Crystal; Symmetry; Theory; Remark; Mean electron mass [electron masses]
Mg2Pb4TeSSe4; C2/m; DFT-PBEsol; -; 0.19
GeSi9; Imm2; DFT-PBEsol; doubtful; 0.27